Calculated properties

Compound & Space group & Theory & Result \\
\hline
post-perovskite MgGeO3 & Cmcm & PBEsol & unit-cell volume 183.5 Å³; number of formula units Z 4; volume per atom 9.177 Å³ \\
KLiHgCl4 & Ama2 & r2SCAN+rVV10 & volume of the conventional unit cell 738.9 Å³; number of formula units Z 4 \\